orthorhombic RbDy2CuSe4 [Cmcm]
functional: r2SCAN
remark: 4f moments left out
total spin moment: 0.00 μB/formula unit

monoclinic CsAlSiO4 [C2/m]
functional: r²SCAN+rVV10
magnetic moment per formula unit: 0.00 μB

rhombohedral Lu2FeAl3 [R-3m]
functional: LDA (VWN)
total magnetic moment per formula unit: 1.67 μB

cubic Cd2B3O6 [I-43m]
functional: r2SCAN
total magnetic moment per formula unit: 0.00 μB

LaFe2Al2B [P4/mmm]
functional: r2SCAN
total magnetic moment: 0.00 μB per formula unit

tetragonal Lu2NbRuOs2 [P4/mmm]
functional: r2SCAN
net moment: 0.00 μB/formula unit

trigonal ZrNCl [P-3m1]
functional: r²SCAN+D4
magnetic moment: 0.00 μB per formula unit

monoclinic Cu2ZnSiSe3S [Cm]
functional: HSE06+D3
total spin moment: 0.00 μB/formula unit

hexagonal Ba3Pt4Al2 [P-62m]
functional: vdW-DF3-opt2
total spin moment: 0.00 μB per formula unit

orthorhombic KBaInP2 [Ima2]
functional: PBE
total magnetic moment: 0.00 μB/formula unit

AgPbMgF5 [C2/c]
functional: r2SCAN
magnetic moment: 0.00 μB per formula unit

orthorhombic B4O5F2 [Cmc21]
functional: r2SCAN
magnetic moment: 0.00 μB/formula unit

Zr48Si15As [P1]
functional: r2SCAN
total magnetic moment: 0.00 μB/formula unit

trigonal Mn4Nb2O9 [P-3c1]
functional: HSE06
remark: in its own antiferromagnetic order
magnetic moment: 0.00 μB per formula unit

CoNi3Si4 [Pm]
functional: r2SCAN
net magnetic moment: 0.00 μB per formula unit

cubic Ti2TcCu [Fm-3m]
functional: r²SCAN+rVV10
magnetic moment: 0.00 μB/formula unit

monoclinic LiFe3O2F6 [P21/c]
functional: r2SCAN
magnetic moment per formula unit: 0.00 μB

tetragonal Mg3Pt6Ga2Bi [I4/mmm]
functional: r2SCAN
total magnetization: 0.00 μB per formula unit

orthorhombic BaLaCuFeO5 [Pmm2]
functional: r²SCAN+U
total magnetic moment: 0.00 μB per formula unit

monoclinic Hf2TiCo2Pd2As4 [Pm]
functional: r2SCAN
net moment: 1.40 μB/formula unit

monoclinic Ca2Pd9As3 [C2/c]
functional: r2SCAN
magnetic moment per formula unit: 0.00 μB

L12 Ni3Co [Pm-3m]
functional: PBEsol+SOC
total magnetic moment: 3.62 μB/formula unit

tetragonal MgNiO2 [I41/amd]
functional: r²SCAN+U
magnetic moment: 0.00 μB/formula unit

Sr2MnI6 [P-31m]
functional: HLE17
remark: another spin order may be lower
total magnetic moment per formula unit: 5.00 μB